Computed values

NaMoP2O7 [P21/c] by r2SCAN+U => gap slope with pressure 19.2 meV/GPa, calculated gap slope with log volume -1.28 eV, calculated least direct gap slope with log volume -1.38 eV, log moment slope with log volume 0.03, hydrostatic bulk modulus 66.5 GPa
ordered SiSe0.5S1.5 [Cm], holes in the valence band by r2SCAN with spin–orbit coupling => Seebeck coefficient at 900 K (doping 1e+18 per cm³) 751 μV/K, Seebeck coefficient at 900 K (doping 1e+19 per cm³) 553 μV/K, Seebeck coefficient at 900 K (doping 1e+20 per cm³) 355 μV/K, Seebeck coefficient at 900 K (doping 1e+21 per cm³) 158 μV/K
Rb3Ag2GaSeS3 [P2_1/c] by r2SCAN+rVV10 => volume 30 Å³ per atom
Y3PdAg2 [P4/mmm] by r2SCAN => formation energy -0.5 eV per atom